[PBEsol] La4CuIn3 (space group P4/mmm): volume of the unit cell = 220.8 Å³, number of formula units Z = 1, volume per atom = 27.60 Å³